DFT results

TiSeS (space group R3m) was studied in r2SCAN+rVV10, where its volume-normalised absorption cross-section of a small spherical particle in water over 400–700 nm equals 16 μm²/μm³ and its volume-normalised absorption cross-section of a small spherical particle in water over 700–1350 nm equals 2.5 μm²/μm³.
Within optB88-vdW, magnesium iridium oxide (Mg₂IrO₄) (space group P2/m) is found to have a mean density of states in a window of roughly ±0.2 eV centred on EF of 0.578 states/eV per atom, a spin polarization near the Fermi level of -28.52 % and a largest on-site spin moment of 0.336 μB.
Zn vacancy in Y2ZnSe4 (space group Fd-3m) (in the growth that favours it most) was studied in r2SCAN+rVV10 with HSE06 band edges, where its charge-state +2 formation energy (EF at the VB maximum) equals 1.88 eV and its charge-state -2 formation energy (EF at the VB maximum) equals 2.69 eV.
A (001) slab of TaNb₂ intermetallic (about 10 Å thick, with Hf for the outermost Nb) was studied in DFT (r2SCAN) (remark: doubtful), where its mean density of states in a window of roughly ±0.2 eV centred on EF equals 1.221 states/eV per atom.
Nb4CoPt3Al4 (space group Pm) was studied in DFT (r2SCAN), where its a equals 6.585 angstrom, its lattice parameter b equals 3.768 angstrom, its c equals 7.473 angstrom, its ρ_calc equals 10.06 g/cm³, its average nearest-neighbor distance equals 2.513 angstrom and its conventional-cell β equals 90.61 deg.
Y2PbTe (space group I41/amd) was studied in r2SCAN+rVV10, where its net spin moment equals 0.00 μ_B/atom.
Within DFT (r2SCAN), ScPO₄ (space group C222₁) is found to have a ρ_calc of 1.80 g/cm³, a formation energy with respect to competing phases of 154 meV/atom and a cohesive energy Ec of 6.12 eV per atom. As measured, ScPO4 (tetragonal, I41/amd) has a density of 3.7 g/cm³.
Within DFT (r2SCAN), ScMgRh₂ intermetallic (space group Fm-3m) is found to have a Drude plasma frequency of 6.00 eV, a Fermi-surface rms average of vF of 7.23 ×10⁵ m/s and a ρ0λ product of 10.1 ×10⁻¹⁶ Ω m².
Within DFT (r2SCAN), nickel platinum nitride (Ni₃PtN) (space group Pm-3m) is found to have a mean density of states in a window of roughly ±0.2 eV centred on EF of 1.254 states/eV per atom.
Within DFT (r2SCAN), ScCoPdSn intermetallic (space group F-43m) is found to have a number of electrons in occupied 3d states per Sc atom of 2.0, a Sc 3d-band center vs. EF (occupied states) of -2.40 eV, a number of electrons in occupied 3d states per Co atom of 7.8, a Co 3d-band center vs. EF (occupied states) of -2.40 eV, a number of electrons in occupied 4d states per Pd atom of 9.3 and a Pd 4d-band center vs. EF (occupied states) of -3.86 eV.
Sc₂Pd₃Zn intermetallic (space group P-3m1) was studied in DFT (r2SCAN), where its DOS at EF equals 0.47 per eV per atom.
barium strontium bismuth oxide (BaSr₃Bi₂O) (space group I4mm) was studied in HSE06+SOC, where its a-axis Seebeck coefficient αa (undoped, T = 600 K) equals 59 μV/K, its a-axis Seebeck coefficient αa (undoped, T = 900 K) equals 30 μV/K, its thermoelectric power of the undoped crystal parallel to the c axis at 600 K equals -609 μV/K and its thermoelectric power of the undoped crystal parallel to the c axis at 900 K equals -369 μV/K.
Within r2SCAN with HSE06 band edges, Cl on O's site in GaVO4 (space group Cmcm) (site 8f at 0 0.24 0.03) (remark: further charges may be stable) is found to have a (+/0) charge transition level above the VBM of 2.89 eV and a (+/0) charge transition level below the CBM of 1.87 eV.
Within DFT (r2SCAN), MoIr/ZnO(10-10) is found to have a γ_int of 2.18 J m⁻².
zirconium bismuth oxide (Zr₃BiO) (space group Cmcm) was studied in DFT (r2SCAN), where its volume per atom equals 18.9 Å^3/atom.
Sn5SSe2Te2 (space group R-3m) was studied in PET-OMat-S (machine-learned potential), where its elastic stiffness coefficient c44 equals 36.29 GPa, its VRH Poisson's ratio equals 0.311, its longitudinal sound speed in the polycrystalline material equals 3.456 km s⁻¹, its S-wave velocity of the polycrystalline material equals 1.808 km s⁻¹ and its θD^el equals 195.8 K.